DFT results

cubic ordered Sn0.5Si2.5N4 [F-43m] by HSE06 hybrid DFT => electron effective mass 0.44 m₀